Computed values

| Compound | Theory | Cell volume [Å³] | Number of atoms in the cell |
|---|---|---|---|
| zinc blende ZnS | LDA | 147.9 | 8 |